First-principles data

DFT (r2SCAN) predicts that Zr2Rh6C (space group Fm-3m) has an unscreened intraband plasma energy of 4.19 eV, a lowest-energy plasmon of 9.91 eV, a solar absorptance of an opaque sample of 46 %, a T_vis of a 10 nm film of 20 % and a mean imaginary dielectric constant ε₂ due to interband transitions at wavelengths of 800 to 2500 nm of 24. DFT (r2SCAN) predicts that InYSi (space group Cmcm) has an unscreened intraband plasma energy of 4.91 eV, a lowest principal unscreened plasma frequency of 4.49 eV, a lowest-energy plasmon of 13.54 eV, a negative of the ratio of the real to the imaginary part of the permittivity at 633 nm of 0.24, a solar absorptance of an opaque sample of 37 % and a T_vis of a 10 nm film of 25 %. DFT (r2SCAN) gives CaPt3Al6 (space group P21/m) an unscreened intraband plasma energy of 4.03 eV, a lowest principal unscreened plasma frequency of 2.97 eV, a lowest-energy plasmon of 16.13 eV, a negative of the ratio of the real to the imaginary part of the permittivity at 633 nm of 0.10, a solar absorptance of an opaque sample of 43 % and a T_vis of a 10 nm film of 34 %. DFT (r2SCAN) gives Sn3Sr2 (space group Immm) an unscreened intraband plasma energy of 5.03 eV, a lowest principal unscreened plasma frequency of 1.50 eV, a lowest-energy plasmon of 11.12 eV, a solar absorptance of an opaque sample of 45 % and a spectral extent of optical hyperbolicity of 1.07 eV. r²SCAN+U+rVV10 predicts that CrFr2Br4 (space group I4/mmm) has an unscreened intraband plasma energy of 1.43 eV, a lowest principal unscreened plasma frequency of 0.14 eV, a lowest-energy plasmon of 1.25 eV, a threshold photon energy ħω_ib for interband absorption of 0.54 eV, a transparency bandwidth above the plasmon resonance of 0.00 eV and a solar absorptance of an opaque sample of 89 %. DFT (r2SCAN) gives PdPt2Sb (space group P4/mmm) an unscreened intraband plasma energy of 4.44 eV, a lowest principal unscreened plasma frequency of 3.97 eV, a lowest-energy plasmon of 13.87 eV, a solar absorptance of an opaque sample of 45 %, a T_vis of a 10 nm film of 10 % and a spectral extent of optical hyperbolicity of 0.00 eV. DFT (r2SCAN) predicts that Zr2As (space group Pnma) has an unscreened intraband plasma energy of 2.62 eV, a lowest principal unscreened plasma frequency of 2.28 eV, a lowest-energy plasmon of 18.30 eV, a solar absorptance of an opaque sample of 46 %, a T_vis of a 10 nm film of 27 % and a spectral extent of optical hyperbolicity of 0.00 eV. DFT (r2SCAN) predicts that SnGa2In (space group Pmmn) has an unscreened intraband plasma energy of 8.89 eV, a lowest principal unscreened plasma frequency of 7.85 eV, a lowest-energy plasmon of 12.80 eV, a negative of the ratio of the real to the imaginary part of the permittivity at 633 nm of 1.8, a solar absorptance of an opaque sample of 12 % and a T_vis of a 10 nm film of 12 %. DFT (r2SCAN) gives BaAg5Ga7 (space group Imm2) an unscreened intraband plasma energy of 4.50 eV, a lowest principal unscreened plasma frequency of 3.99 eV, a lowest-energy plasmon of 11.40 eV, a negative of the ratio of the real to the imaginary part of the permittivity at 633 nm of 0.58, a solar absorptance of an opaque sample of 28 % and a T_vis of a 10 nm film of 17 %. DFT (r2SCAN) predicts that Zr3Rh2PdZn3 (space group P-62m) has an unscreened intraband plasma energy of 3.41 eV, a lowest principal unscreened plasma frequency of 2.88 eV, a lowest-energy plasmon of 13.47 eV, a solar absorptance of an opaque sample of 40 %, a T_vis of a 10 nm film of 21 % and a spectral extent of optical hyperbolicity of 0.00 eV. DFT (r2SCAN) predicts that Al4PdSr (space group Cmcm) has an unscreened intraband plasma energy of 4.92 eV, a lowest principal unscreened plasma frequency of 3.53 eV, a lowest-energy plasmon of 13.80 eV, a negative of the ratio of the real to the imaginary part of the permittivity at 633 nm of 0.36, a solar absorptance of an opaque sample of 33 % and a T_vis of a 10 nm film of 21 %. DFT (r2SCAN) predicts that GaAu6Ag2 (space group Immm) has an unscreened intraband plasma energy of 5.91 eV, a lowest principal unscreened plasma frequency of 4.95 eV, a negative of the ratio of the real to the imaginary part of the permittivity at 633 nm of 1.2, a solar absorptance of an opaque sample of 27 %, a T_vis of a 10 nm film of 35 % and a spectral extent of optical hyperbolicity of 0.00 eV.